Simulation summary

At the rVV10 level, AlRu₃HfN₃ in P-6m2 shows a cell volume V of 196.4 Å³ and a number of atoms in the cell of 16.
According to DFT (r2SCAN), BaNaP in P-62m has a cell volume V of 256.3 Å³ and a number of formula units Z of 3.
According to r2SCAN+rVV10, C₃H₃BrN₂O₃ in P2₁/m has a cell volume V of 274.0 Å³, a number of formula units Z of 2 and a volume per atom of 11.42 Å³.
According to DFT-PBE, Mg₆GeZnSe₈ in C2/m has a cell volume V (32 atoms) of 671.8 Å³ and a volume per atom of 20.99 Å³.
According to PET-OMat-S+D3(BJ) (machine-learned potential), SnAlAgTe₄ in I-4 has a cell volume V of 451.4 Å³, a number of atoms in the cell of 14 and a volume per atom of 32.24 Å³.
At the hybrid DFT (HSE06) level, Pd₅ScS in P4/mmm shows a cell volume V (7 atoms) of 109.1 Å³.
At the DFT-PBE level, GaLa₃ in Pm-3m shows a cell volume V of 120.9 Å³ and a number of atoms in the cell of 4.
According to DFT-PBE, CdBeSeTe in P3m1 has a cell volume V (4 atoms) of 104.0 Å³.
According to DFT-PBEsol, In₂CN₂O₂ in P6₃/mmc has a cell volume V of 174.8 Å³ and a number of formula units Z of 2.
At the DFT-PBEsol level, MnBi in P63/mmc shows a cell volume V (4 atoms) of 87.05 Å³.
At the DFT (r2SCAN) level, RbCa2Ta3O10 in P21/c shows a cell volume V of 447.4 Å³ and a number of formula units Z of 2.
According to DFT-PBEsol, Ba8Ir4Cu3Au in R3m has a cell volume V (hexagonal axes) of 1648 Å³, a number of formula units Z of 3 and a volume per atom of 34.34 Å³.